DFT results

ordered Cd$_{0.5}$Zn$_{0.5}$Te in R3m, $\mathrm{Cd_{i}}$ defect; HSE (remark: further charges may be stable); E(+/2+) - E$_{VBM}$: 1.42 eV; E$_{CBM}$ - E(+/2+): 0.27 eV; E(0/+) - E$_{VBM}$: 1.44 eV; E$_{CBM}$ - E(0/+): 0.25 eV